crystal & method & remark & phonon entropy S$_{ph}$ (T = 300 K) [k_B per atom] & E$_{ZPE}$ [meV/atom] \\
\hline
amorphous Ta88Si12 oxide & r²SCAN+rVV10 & a learned potential made the glass & 2.39 & 74.9 \\
non-crystalline Ge$_{26}$Te$_{39}$Se$_{35}$ & r²SCAN+rVV10 & a learned potential made the glass & 5.32 & 23.9 \\
non-crystalline 90.5Al$_{2}$O$_{3}$·9.5SrO & r²SCAN+rVV10 & a learned potential made the glass & 1.62 & 89.5 \\
amorphous Ge34Te37Se29 & r²SCAN+rVV10 & a learned potential made the glass & 5.24 & 23.8 \\
non-crystalline 46ZnO·23SnO$_{2}$·17GeO$_{2}$·14WO$_{3}$ & r²SCAN+rVV10 & a learned potential made the glass & 2.56 & 68.2 \\
a-Fe$_{67}$Nb$_{20}$B$_{13}$ & r²SCAN & a learned potential made the glass & 3.37 & 42.5 \\
non-crystalline 50.5La$_{2}$O$_{3}$·29.7Al$_{2}$O$_{3}$·19.8ZrO$_{2}$ & r²SCAN+rVV10 & a learned potential made the glass & 2.63 & 64.6 \\
amorphous Zr53Hf40La7 oxynitride with 50% N & r²SCAN+rVV10 & a learned potential made the glass & 2.45 & 66.6 \\
non-crystalline (SnO$_{2}$)$_{0.81}$(In$_{2}$O$_{3}$)$_{0.19}$ & r²SCAN+rVV10 & a learned potential made the glass & 2.45 & 66.6 \\
non-crystalline Si$_{0.9}$Mg$_{0.1}$O$_{1.478}$N$_{0.281}$ & r²SCAN+rVV10 & a learned potential made the glass & 1.59 & 104 \\
non-crystalline 53.8B$_{2}$O$_{3}$·46.2SiO$_{2}$ & r²SCAN+rVV10 & a learned potential made the glass & 1.66 & 122 \\
amorphous Hf61Ta39 oxide & r²SCAN+rVV10 & a learned potential made the glass & 2.43 & 69.8 \\
non-crystalline Si$_{0.7}$Sr$_{0.3}$O$_{1.279}$N$_{0.281}$ & r²SCAN+rVV10 & a learned potential made the glass & 2.00 & 92.2 \\
non-crystalline Hf$_{0.59}$La$_{0.32}$Sr$_{0.09}$O$_{1.065}$N$_{0.457}$ & r²SCAN+rVV10 & a learned potential made the glass & 2.83 & 59.5 \\
non-crystalline Al$_{0.5}$Ba$_{0.24}$Hf$_{0.18}$La$_{0.08}$O$_{1.033}$N$_{0.291}$ & r²SCAN+rVV10 & a learned potential made the glass & 2.44 & 72.5 \\
non-crystalline Ge$_{28}$Se$_{72}$ & r²SCAN+rVV10 & a learned potential made the glass & 4.81 & 28.5 \\
non-crystalline Si$_{67}$C$_{33}$ (density 2.352 g/cm³) & r²SCAN+rVV10 & a learned potential made the glass & 1.76 & 82.2 \\
non-crystalline Fe$_{29}$Co$_{28}$B$_{26}$P$_{17}$ & r²SCAN & a learned potential made the glass & 2.65 & 56.9 \\
non-crystalline 41.4HfO$_{2}$·18.3Al$_{2}$O$_{3}$·30.8SiO$_{2}$·9.5ZrO$_{2}$ & r²SCAN+rVV10 & a learned potential made the glass & 1.98 & 84.1 \\
non-crystalline 59.3Al$_{2}$O$_{3}$·17.7Li$_{2}$O·23TiO$_{2}$ & r²SCAN+rVV10 & a learned potential made the glass & 1.70 & 86.4 \\
non-crystalline Ge$_{33}$As$_{12}$Se$_{55}$ & r²SCAN+rVV10 & a learned potential made the glass & 4.76 & 27.9 \\
non-crystalline In$_{11}$Sb$_{34}$Te$_{55}$ & r²SCAN+rVV10 & a learned potential made the glass & 6.01 & 17.1 \\
non-crystalline Si$_{0.71}$Mg$_{0.29}$O$_{0.437}$N$_{0.849}$ & r²SCAN+rVV10 & a learned potential made the glass & 1.47 & 101 \\
non-crystalline (In$_{2}$O$_{3}$)$_{0.887}$(ZnO)$_{0.113}$ & r²SCAN+rVV10 & a learned potential made the glass & 2.73 & 59.3 \\